Computed values

crystal	space group	functional	result
Ca4BiAs	I4mm	r2SCAN	unit cell volume 364.0 Å³; number of formula units Z 2
CuLaBaTeSeS	No. 62	r2SCAN+rVV10	volume of the conventional unit cell 645.8 Å³; number of formula units Z 4
bismuth oxide Bi₂O₃	No. 227	rev-vdW-DF2	volume of the unit cell (Z = 16) 1424 Å³; volume per atom 17.79 Å³
Ta-Nb-W-Al compound TaNb₂W₃Al₂	No. 5	PET-OMAD-S (machine-learned potential)	volume of the unit cell (Z = 2) 257.0 Å³
GaAlSb₂O₈	No. 3	SevenNet-l3i5 (machine-learned potential)	cell volume V 127.7 Å³; number of atoms in the cell 12
calcium aluminum gallium selenide Ca₂Al₃GaSe₈	No. 6	MACE-MPA-0 (machine-learned potential)	volume of the unit cell (14 atoms) 366.3 Å³
Tm-Mg-Ir compound TmMg₅Ir₄	No. 83	r2SCAN	unit cell volume (10 atoms) 164.6 Å³
Sr-Ca-Ag-In compound SrCaAg₃In	No. 8	PET-OMat-S (machine-learned potential)	unit cell volume (Z = 2) 312.8 Å³